{"formula": "CaCr2P2O8", "sg": "P-1", "xc": "r2SCAN+U", "B/G": 2.05, "P-wave velocity V_P [km s⁻¹]": 6.24, "transverse elastic wave velocity v_t [km s⁻¹]": 3.39, "average sound velocity [km s⁻¹]": 3.78, "T_Debye [K]": 488, "κ_min [W/(m·K)]": 1.4}
{"formula": "ilmenite-type MnMgO3", "xc": "r2SCAN+U", "electron effective mass [mₑ]": 4.40}
{"formula": "SrMgMn(PO4)2", "sg": "P-1", "xc": "r2SCAN+U", "G-modulus [GPa]": 33, "Young's modulus [GPa]": 88}
{"formula": "Pm-3m VTc(110) on I-42d CuBS2(101)", "xc": "r2SCAN+rVV10", "remark": "this method failed a lab check: work of separation", "work of separation [J m-2]": 2.62}
{"formula": "hydrohalite (NaCl·2H2O)", "case": "p-type conduction", "xc": "r2SCAN + SOC", "remark": "The holes are so heavy that they may hop rather than move in bands, which the calculation assumes", "Seebeck coefficient at 600 K and a carrier concentration of 1e+18 cm⁻³ [μV/K]": 846, "Seebeck coefficient at 600 K and a carrier concentration of 1e+19 cm⁻³ [μV/K]": 648, "Seebeck coefficient at 600 K and a carrier concentration of 1e+20 cm⁻³ [μV/K]": 450, "Seebeck coefficient at 600 K and a carrier concentration of 1e+21 cm⁻³ [μV/K]": 252}
{"formula": "ZnNi6Ge", "sg": "P-6m2", "xc": "DFT-r2SCAN", "minimum Ni–Ni interatomic distance [Å]": 2.47, "closest Ni–Zn contact distance [Å]": 2.49, "closest Ni–Ge contact distance [Å]": 2.50}
{"formula": "orthorhombic Cu3Sn(001)/monoclinic Al2O3(100) interface", "xc": "r2SCAN+rVV10 with HSE06 band edges", "remark": "this method failed a lab check: a barrier's change between two metals on one substrate", "Schottky barrier to the conduction band [eV]": 2.77, "Schottky barrier to the valence band [eV]": 3.87}
{"formula": "La2MgIr4As3", "sg": "P-4m2", "xc": "DFT-r2SCAN", "G-modulus [GPa]": 58.1, "Young's modulus [GPa]": 154, "transverse contraction ratio": 0.33, "crystal density [g/cm3]": 11.5, "incompressibility K [GPa]": 148, "universal anisotropy index (5G_V/G_R + K_V/K_R − 6)": 0.41}
{"formula": "NbHfMgC", "sg": "P2/c", "case": "(2+2) SL", "xc": "DFT-PBEsol", "formation energy [eV/atom]": -0.41}
{"formula": "Ga7Mg12Sr2", "sg": "P-3", "xc": "DFT-r2SCAN", "Bader partial charge averaged over Sr sites [e]": 1.34, "Bader partial charge averaged over Mg sites [e]": 1.40, "Bader partial charge averaged over Ga sites [e]": -2.79}
{"formula": "β-silicon triboride", "case": "p-type conduction", "xc": "r2SCAN + SOC", "Seebeck coefficient at 300 K and a carrier concentration of 1e+18 cm⁻³ [μV/K]": 503, "Seebeck coefficient at 300 K and a carrier concentration of 1e+19 cm⁻³ [μV/K]": 307, "Seebeck coefficient at 300 K and a carrier concentration of 1e+20 cm⁻³ [μV/K]": 136, "Seebeck coefficient at 300 K and a carrier concentration of 1e+21 cm⁻³ [μV/K]": 75}
{"formula": "Al2InP3", "sg": "Cc", "xc": "r2SCAN+rVV10", "lattice thermal conductivity along the most conductive direction at 300 K (BTE, r2SCAN) [W/(m·K)]": 26.00}
{"formula": "Nb3Pd2", "sg": "I4/mmm", "case": "(101) surface, 11.0 Å film", "xc": "DFT-HSE06", "WF [eV]": 4.24}
{"formula": "Bi2Sn4Se7", "sg": "C2/m", "xc": "r2SCAN+rVV10", "remark": "may be too low, without LO-TO splitting", "upper limit of the phonon spectrum [cm⁻¹]": 169}
{"formula": "Bi2AsS2", "sg": "C2/m", "case": "Br_S center, 4i, frac. coords. 0.47 0 0.76, growth conditions minimizing the defect's E_form", "xc": "r2SCAN+rVV10 with HSE06 band edges", "ΔE_f(q = +1) with the Fermi energy at the VBM [eV]": -0.07, "ΔE_f(q = 0) with the Fermi energy at the VBM [eV]": 0.60}
{"formula": "Ni2ZrCd", "sg": "P4/mmm", "xc": "DFT-HSE06", "C13 [GPa]": 75.05, "C33 [GPa]": 152.8, "C44 [GPa]": 41.31, "VRH Poisson's ratio": 0.334, "isotropic aggregate V_P [km s⁻¹]": 4.428, "S-wave velocity of the polycrystalline material [km s⁻¹]": 2.211}